antifluorite Mg2Sn (Fm-3m) | DFT (PBE) | unit-cell volume: 315.3 Å³ | number of formula units Z: 4 | volume per atom: 26.28 Å³